Computed values

[r2SCAN] Cu2InVS4 (No. 40): mean electron mass = 3.90 m_e
[r2SCAN+rVV10] C7H5FN2S (No. 14): mean electron mass = 20.00 m_e
[HSE06 with spin-orbit coupling where it matters, over all directions] InAsSe (No. 62): mean electron mass = 0.20 m_e
[HSE06] NaLiGeTeO6 (No. 146), (0001)-plane biaxial strain: +1%: mean electron mass = 0.47 m_e
[r2SCAN+rVV10] Na3ThTi2Te6 (C2/m): mean electron mass = 4.40 m_e
[r2SCAN+D4] Cs2AuCuTeSe (No. 12), superlattice with a 2 + 2 repeat: mean electron mass = 0.35 m_e
[HSE06] Al3GaSe6 (Cm), +3% biaxial strain in the (001) plane, other dimensions held: mean electron mass = 0.28 m_e
[HSE06] SnPSe (No. 71): mean electron mass = 0.38 m_e